DFT results

crystal  symmetry  theory  remark  result
Mg₂RuPtCu₄  I4/mmm  DFT-r2SCAN  -  unit cell volume (16 atoms) 216.0 Å³
OsPd₈  I4/mmm  DFT (LDA)  doubtful  unit cell volume 254.4 Å³; number of atoms in the cell 18
NaTaN₂  R-3m  DFT-r2SCAN  -  unit cell volume (hexagonal axes, Z = 3) 168.3 Å³
Ga₈SeS₇  Cm  PET-OMat-S+D3(BJ) (machine-learned potential)  -  unit cell volume 699.9 Å³; number of formula units Z 2
AgHgInBr₄  C2/m  r2SCAN+rVV10  -  unit cell volume (28 atoms) 865.2 Å³
Pb₂FeNbO₆  P4/mmm  DFT-PBEsol  -  unit cell volume (10 atoms) 123.7 Å³
CSi2  Imm2  DFT-r2SCAN  -  unit cell volume 154.9 Å³; number of atoms in the cell 12
AgZn₂InSe₄  I-42m  DFT-PBEsol  -  unit cell volume (16 atoms) 395.2 Å³
Pb2ScNbO6  P4/mmm  DFT-PBEsol  -  unit cell volume 132.7 Å³; number of formula units Z 1
In₄Sb₂S₃  P-3m1  HSE06+D3(BJ)  -  unit cell volume 213.1 Å³; number of formula units Z 1
PbZnTe₂  P4/mmm  MACE-MPA-0 (machine-learned potential)  -  unit cell volume (4 atoms) 122.0 Å³
SrBiCuS₂Se  Cmcm  PET-MAD-S 1.6 (machine-learned potential)  -  unit cell volume (24 atoms) 578.6 Å³; volume per atom 24.11 Å³
gadolinium copper oxide (Gd₂CuO₄)  I4/mmm  DFT-PBEsol  -  unit cell volume 175.4 Å³; number of atoms in the cell 14; volume per atom 12.53 Å³
V₂CP MAX phase  -  DFT-HSE06  -  unit cell volume 85.79 Å³; number of formula units Z 2
NbMoTe₄  Pm  r2SCAN+rVV10  -  unit cell volume 157.2 Å³; number of formula units Z 1
MgHfAs₂  C2/m  r2SCAN+SOC  -  unit cell volume 164.0 Å³; number of formula units Z 2
V₂Pd  P4/nmm  revTPSS  -  unit cell volume 81.61 Å³; number of atoms in the cell 6
Na₄TeBr₂  Cmmm  DFT-r2SCAN  -  unit cell volume (Z = 2) 500.1 Å³
Zn₃CdAl₄As₄O₄  P1  DFT-r2SCAN  -  unit cell volume 271.6 Å³; number of formula units Z 1
TiSi₃O₈  C2/m  MACE-MPA-0 (machine-learned potential)  -  unit cell volume 207.0 Å³; number of formula units Z 2
bismuth orthotantalate (BiTaO₄)  I4₁/a  DFT-HSE06  -  unit cell volume 320.5 Å³; number of atoms in the cell 24
Mg₄SnSb  P4/mmm  DFT (LDA)  -  unit cell volume 150.0 Å³; number of formula units Z 1
CdSO4·H2O  P21/c  DFT-r2SCAN  -  unit cell volume (36 atoms) 391.7 Å³
In₅NAs₄  R3m  MACE-MPA-0 (machine-learned potential)  -  unit cell volume (hexagonal axes, Z = 3) 801.8 Å³; volume per atom 26.73 Å³
VAu2  Cmcm  HSEsol  -  unit cell volume (12 atoms) 195.7 Å³
CsLiZnO₂  I-4m2  DFT-r2SCAN  -  unit cell volume 151.9 Å³; number of formula units Z 2
Li₂ZnGeS₄  Pmn2₁  DFT-r2SCAN  -  unit cell volume 318.6 Å³; number of formula units Z 2; volume per atom 19.91 Å³
NiZnAl  P4₂/mmc  TM  -  unit cell volume (Z = 2) 86.94 Å³
CaC2  Pa-3  DFT-HSE06  -  unit cell volume 199.1 Å³; number of atoms in the cell 12
GeSi₂C₃  P6₃mc  PET-OMat-S (machine-learned potential)  -  unit cell volume (12 atoms) 132.4 Å³; volume per atom 11.03 Å³
Co₇RhAs₁₆O₄₈  C2/m  r2SCAN+U  -  unit cell volume 1437 Å³; number of atoms in the cell 144
Y2Ni8P  Amm2  DFT-r2SCAN  -  unit cell volume (22 atoms) 298.1 Å³